First-principles data

Calculations on Na₂LiBiCl₆ (space group R3) with r2SCAN+rVV10 yield an EFG tensor eigenvalue Vzz for Li of 0.012 ×10²¹ V/m², an electric field gradient asymmetry η at the lithium nucleus of 0.00, a magnitude of CQ(Li) of 0.012 MHz, a highest zero-field quadrupole resonance frequency of the Li nuclei of 0.006 MHz, an EFG tensor eigenvalue Vzz for Bi of 0.39 ×10²¹ V/m² and an electric field gradient asymmetry η at the bismuth nucleus of 0.00.